Calculated properties

## ClO3SeY (Pnma, No. 62)
r2SCAN results
cell volume: 445.7 Å³
number of atoms in the cell: 24

## Mo2Se3Te (Cm)
PBE+D3(BJ) results
volume of the unit cell: 498.7 Å³
number of formula units Z: 4

## Ag2Cu2SeTe (P4mm, No. 99)
r2SCAN+rVV10 results
unit-cell volume: 111.6 Å³
number of formula units Z: 1

## Ga3AlSbAs3 (P3m1)
r2SCAN results
unit cell volume: 194.4 Å³
number of formula units Z: 1
volume per atom: 24.30 Å³

## Co3Fe2Pd3 (P-4m2, No. 115)
PBE results
volume of the conventional unit cell: 103.8 Å³
number of atoms in the cell: 8

## Ba4O5Zn (I4, No. 79)
r2SCAN results
volume of the conventional unit cell (Z = 2): 383.3 Å³

## Hf5Ni4TiZn2 (I4/mmm, No. 139)
r2SCAN results
conventional cell volume: 383.0 Å³
number of formula units Z: 2

## FeK2Se2 (Ibam, No. 72)
r2SCAN results
unit-cell volume: 579.6 Å³
number of formula units Z: 4
volume per atom: 28.98 Å³

## RuV10 (C2/m, No. 12)
HSE06 results
volume of the unit cell: 285.8 Å³
number of formula units Z: 2
volume per atom: 12.99 Å³

## As2Mn2Sr (P-3m1, No. 164)
LDA results
remark: not the ground state
conventional cell volume: 93.36 Å³
number of atoms in the cell: 5
volume per atom: 18.67 Å³

## GaLaSe2 (R-3m, No. 166)
PET-OMat-S (machine-learned potential) results
unit cell volume (hexagonal axes): 359.4 Å³
number of atoms in the cell: 12

## HfW (P4/mmm, No. 123)
r2SCAN results
volume of the conventional unit cell (2 atoms): 37.05 Å³